Calculations on Al1 Ge1 Mn1 (Pnma, no. 62) with DFT-r2SCAN yield a magnetic transition temperature (MFA) of 1180 K, a magnon energy bandwidth of 482 meV and a spin-wave velocity along the fastest direction of 70 km s⁻¹.

Calculations on O9 Tc2 V1 (Cmc2₁, no. 36) with DFT-r2SCAN yield a magnetic transition temperature (MFA) of 118 K, a paramagnetic Curie–Weiss temperature of -113 K, a magnon energy bandwidth of 74 meV and a spin-wave velocity along the fastest direction of 61 km s⁻¹.

With DFT-r2SCAN, we obtain for Pd2 Pt3 Rh2 (C2/m, no. 12) a magnetic transition temperature (MFA) of 533 K, a paramagnetic Curie–Weiss temperature of 496 K and a magnon energy bandwidth of 841 meV.

With r²SCAN+U, we obtain for Ba3 O9 V1 Zr2 (C2/m, no. 12) a magnetic transition temperature (MFA) of 24 K and a paramagnetic Curie–Weiss temperature of -26 K.

Calculations on Ag1 Ba1 F6 Mg1 (C2/m, no. 12) with DFT-r2SCAN yield a magnetic transition temperature (MFA) of 36 K, a paramagnetic Curie–Weiss temperature of -36 K, a magnon energy bandwidth of 19 meV, a spin-wave velocity along the fastest direction of 10 km s⁻¹ and a minimum magnon velocity v_min of 0.47 km s⁻¹.

Calculations on C1 Cr2 Si2 Zr2 (C2/m, no. 12) with DFT-r2SCAN (remark: The state that began with all its spins parallel has moments of quite other sizes, and lies 70 meV per spin above this order in r2SCAN, which is far less than in the model. So its spins don't follow the model, and none of these values can be relied on) yield a magnetic transition temperature (MFA) of 840 K, a paramagnetic Curie–Weiss temperature of -478 K and a spin-wave velocity along the fastest direction of 89 km s⁻¹.

With r²SCAN+U, we obtain for C1 Cu1 Na2 O7 S1 (P2₁/m, no. 11) a magnetic transition temperature (MFA) of 4.4 K, a paramagnetic Curie–Weiss temperature of 4.4 K and a magnon energy bandwidth of 4.6 meV.

With r²SCAN+U, we obtain for Cu1 O7 Sr1 V2 (Pnma, no. 62) a magnetic transition temperature (MFA) of 3.6 K, a paramagnetic Curie–Weiss temperature of 3.6 K, a magnon energy bandwidth of 3.4 meV, a quadratic spin-wave dispersion coefficient of 2.9 meV Å² and an exchange stiffness of 0.01 pJ/m.

Calculations on Co2 Y1 Zn1 Zr1 (Imm2, no. 44) with DFT-r2SCAN yield a magnetic transition temperature (MFA) of 368 K, a paramagnetic Curie–Weiss temperature of 270 K and a magnon energy bandwidth of 357 meV.

With r²SCAN+U+rVV10, we obtain for Br8 Ca3 Mn1 (R3̄m, no. 166) a magnetic transition temperature (MFA) of 1.5 K, a paramagnetic Curie–Weiss temperature of -4.6 K and a magnon energy bandwidth of 0.31 meV.

Calculations on Mn5 Si1 V4 (P4/mmm, no. 123) with DFT-r2SCAN yield a magnetic transition temperature (MFA) of 3630 K and a paramagnetic Curie–Weiss temperature of -6030 K.

With DFT-r2SCAN, we obtain for Ir1 O8 Ru3 (Immm, no. 71) a magnetic transition temperature (MFA) of 344 K and a paramagnetic Curie–Weiss temperature of -312 K.